Simulation summary

r²SCAN+rVV10 gives tetragonal AgYTe₂(001) with a TaN(101̄0) (P6̄m2) overlayer a shortest nearest-neighbor distance across the interface of 2.57 Å and an interfacial dipole shift of 0.60 eV.